DFT results

Zn2Pr4P2O5 in R-3m
functional: r2SCAN
volume of the unit cell (hexagonal axes, Z = 6): 1347 Å³